DFT results

crystal, symmetry, theory, remark, result
RbLiTiSe3, C2/c, r2SCAN+rVV10, -, volume of the conventional unit cell 619.7 Å³; number of formula units Z 4; volume per atom 25.82 Å³
aluminum indium arsenide AlIn₃As₄, P4̄3m, PBE, -, volume of the conventional unit cell 223.4 Å³; number of formula units Z 1; volume per atom 27.92 Å³
strontium manganese tungsten oxide Sr₂MnWO₆, I4/m, PET-OMat-S (machine-learned potential), not the ground state, volume of the conventional unit cell (Z = 2) 269.4 Å³; volume per atom 13.47 Å³
NbCrSi₃C₅, P3m1, SevenNet-l3i5 (machine-learned potential), -, volume of the conventional unit cell (Z = 1) 113.2 Å³
BiSbO₂Se, Cmmm, MACE-MPA-0 (machine-learned potential), -, volume of the conventional unit cell (Z = 4) 364.9 Å³
Zr-Nb-Cu-Sn compound ZrNbCu₂Sn₄, Cm, SevenNet-0 (machine-learned potential), -, volume of the conventional unit cell 961.7 Å³; number of atoms in the cell 48; volume per atom 20.03 Å³
barium copper phosphide BaCuP, P6₃/mmc, PET-OMat-S (machine-learned potential), -, volume of the conventional unit cell (Z = 2) 142.4 Å³; volume per atom 23.73 Å³
TaSi₅CGe₅, P3m1, GFN1-xTB (tight binding), -, volume of the conventional unit cell 241.1 Å³; number of atoms in the cell 12
C₂₂H₃₀N₄O₆, P1̄, r2SCAN+rVV10, -, volume of the conventional unit cell 527.0 Å³; number of formula units Z 1
ordered In₀.₅Al₀.₅Sb, P3m1, r2SCAN, -, volume of the conventional unit cell (4 atoms) 129.0 Å³
MgCd3Te4, Amm2, MS-PBEl, -, volume of the conventional unit cell 564.6 Å³; number of formula units Z 2
CsPd3PbTe2, R-3m, r2SCAN, -, volume of the conventional unit cell (hexagonal axes) 689.2 Å³; number of formula units Z 3
orthorhombic Sr₂Ge, Pnma, r2SCAN, -, volume of the conventional unit cell (12 atoms) 403.8 Å³; volume per atom 33.65 Å³
CsCl-type ScCd, -, RPBE, -, volume of the conventional unit cell 45.69 Å³; number of atoms in the cell 2; volume per atom 22.84 Å³
Sc₄NSe₃, Cmmm, r2SCAN, -, volume of the conventional unit cell 289.1 Å³; number of atoms in the cell 16
LiC₂S₂, C2/m, PBEsol, -, volume of the conventional unit cell 359.7 Å³; number of formula units Z 4
Ga₆Al₂P₄Sb₃As, Cm, PBEsol, -, volume of the conventional unit cell 748.0 Å³; number of atoms in the cell 32
MnAsS, Pmn2₁, PBE, -, volume of the conventional unit cell 86.88 Å³; number of formula units Z 2
titanium indium antimonide Ti₆InSb₂, P6̄2m, r2SCAN, -, volume of the conventional unit cell 170.5 Å³; number of formula units Z 1
B₈AsP₃Sb₄, I4̄m2, MACE-MPA-0 (machine-learned potential), -, volume of the conventional unit cell (32 atoms) 486.5 Å³
zinc telluride ZnTe, F4̄3m, PBE+D3(BJ), -, volume of the conventional unit cell (Z = 4) 228.1 Å³
CaIn3Ge4, P-3m1, r2SCAN, -, volume of the conventional unit cell 2008 Å³; number of atoms in the cell 80
Cu₂Al₂SO₃, Cm, PBEsol, -, volume of the conventional unit cell (16 atoms) 178.2 Å³; volume per atom 11.14 Å³
La₅As₄Bi, I4/mmm, SevenNet-0 (machine-learned potential), -, volume of the conventional unit cell 622.2 Å³; number of formula units Z 2; volume per atom 31.11 Å³
calcium iron niobium fluoride Ca₇FeNb₈F₄₈, P1̄, r2SCAN, -, volume of the conventional unit cell 1107 Å³; number of formula units Z 1
Ag5Se2Cl, C2/m, PET-OMat-S (machine-learned potential), -, volume of the conventional unit cell (16 atoms) 353.3 Å³
cesium gallium fluoride CsGaF₄, I4̄m2, LDA, -, volume of the conventional unit cell 210.0 Å³; number of formula units Z 2; volume per atom 17.50 Å³
AgAuAlGaSe₄, I4̄, HSE06, -, volume of the conventional unit cell (16 atoms) 395.0 Å³; volume per atom 24.69 Å³
tungsten arsenide WAs, Cmcm, r2SCAN, -, volume of the conventional unit cell 380.6 Å³; number of formula units Z 12
Y-Zr-Au-Zn compound YZr₂Au₄Zn, R3̄m, PBEsol, -, volume of the conventional unit cell (hexagonal axes) 464.9 Å³; number of formula units Z 3
Ti-Pd-Al compound Ti₂PdAl₃, R3̄m, PET-OMat-S (machine-learned potential), -, volume of the conventional unit cell (hexagonal axes) 286.8 Å³; number of atoms in the cell 18
Ba₂SrY₃Ag₃Sn₃, Imm2, HSE12, -, volume of the conventional unit cell 712.2 Å³; number of formula units Z 2; volume per atom 29.67 Å³